Calculated properties

We ran PBEsol+D3 on SeO2 (Pmc21, no. 26) and found that its conventional cell volume (12 atoms) is 164.6 Å³. When Ti2PdAg (Fm-3m, no. 225) is calculated with PBEsol, the conventional cell volume (16 atoms) is 256.7 Å³ and the volume per atom is 16.04 Å³. When SrIn5 (P6/mmm, no. 191) is calculated with r2SCAN, the conventional cell volume (Z = 1) is 166.6 Å³. We ran r2SCAN+rVV10 on Y2Zn2Tl (P4/mbm, no. 127) and found that its conventional cell volume is 225.1 Å³ and its number of formula units Z is 2. When cubic SrTiO3 (Pm-3m, no. 221) is calculated with PBE, the conventional cell volume (5 atoms) is 61.33 Å³. When InSbSeTe2 (C2/m, no. 12) is calculated with LDA, the conventional cell volume (Z = 4) is 577.0 Å³ and the volume per atom is 28.85 Å³. When Sc4ZrN2 (R-3m, no. 166) is calculated with r2SCAN, the conventional cell volume (hexagonal axes) is 366.0 Å³ and the number of formula units Z is 3. We ran r2SCAN+rVV10 on normal spinel MgIn2O4 and found that its conventional cell volume is 710.1 Å³ and its number of formula units Z is 8.